Computed values

formula & symmetry & system & lab value & theory & result \\
\hline
AgCu$_{2}$PSe$_{4}$ & No. 121 & - & - & HSE06+SOC & thermoelectric power of the undoped crystal parallel to the a axis at 600 K -556 μV K⁻¹; thermoelectric power of the undoped crystal parallel to the a axis at 900 K -318 μV K⁻¹; intrinsic Seebeck coefficient along the c axis at 600 K -562 μV K⁻¹; intrinsic Seebeck coefficient along the c axis at 900 K -302 μV K⁻¹ \\
ZrNb3Mn6Fe2 & P3m1 & double counting: fixed, bands: r2scan, kelvin: 600 & - & r2SCAN+DMFT at 600 K with a fixed double counting, paramagnetic & calculated paramagnetic-phase band gap from dynamical mean-field theory 0.0 eV; largest long-time local moment (z component, paramagnetic DMFT) 0.68 μB; largest equal-time local moment ⟨m_z²⟩^(1/2) from dynamical mean-field theory (DMFT) 2.16 μB \\
MgRh$_{2}$Si$_{2}$Y & No. 164 & - & - & r2SCAN & C11 246 GPa; C12 94.5 GPa; C13 65.0 GPa; C33 184 GPa; C44 62.9 GPa; C14 23.8 GPa \\
Y5Sn2Sb2 & Cmce & - & - & r2SCAN+rVV10 & Y 4d orbital occupancy per atom 2.1; yttrium 4d band centre (filled states only, Fermi level at zero) -2.28 eV; Sn 5s orbital occupancy per atom 1.3; tin 5s band centre (filled states only, Fermi level at zero) -7.72 eV; Sn 5p orbital occupancy per atom 3.1; tin 5p band centre (filled states only, Fermi level at zero) -2.35 eV \\
C8H12CdCl2N6O6 & P-1 & - & - & r2SCAN+rVV10 & C45 1.7 GPa; C46 -1.9 GPa; C56 -1.8 GPa \\
Au$_{2}$Te$_{2}$Y$_{7}$ & No. 44 & - & - & r2SCAN & Te 5p orbital occupancy per atom 4.5; tellurium 5p band centre (filled states only, Fermi level at zero) -4.27 eV \\
ordered SnTe$_{0.2}$Se$_{0.8}$ & No. 79 & - & - & r2SCAN+rVV10 & Sn–Se nearest-neighbor distance 2.82 Å; Sn–Te nearest-neighbor distance 3.00 Å \\
B$_{4}$MoV$_{2}$ & No. 71 & - & - & r2SCAN & C11 649 GPa; C12 161 GPa; C13 130 GPa; C22 539 GPa; C23 168 GPa; C33 636 GPa \\
FeMnO$_{6}$Sb & No. 102 & at T = 300 K & - & r2SCAN+U & 50% thermal conductivity accumulation frequency at 100 nm grain size 126 1/cm; 90% thermal conductivity accumulation frequency at 100 nm grain size 279 1/cm \\
NaCl-type cesium hydride(100) & - & CsH-terminated, with CsH beneath & - & r2SCAN+rVV10 & surface relaxation Δz of the outer Cs atoms (relative to the slab center, outward positive) 0.00 Å; surface relaxation Δz of the outer H atoms (relative to the slab center, outward positive) -0.05 Å \\
Ba$_{3}$Pt$_{3}$Zn$_{2}$ & No. 63 & - & - & r2SCAN & spectral reflectance R(λ) at 450 nm 41 %; spectral reflectance R(λ) at 550 nm 42 %; spectral reflectance R(λ) at 633 nm 44 %; spectral reflectance R(λ) at 650 nm 45 % \\
zinc-blende cadmium telluride & - & - & band gap = 1.44 eV (β, 300 K) & QSGW & smallest direct gap from quasiparticle self-consistent GW 2.04 eV \\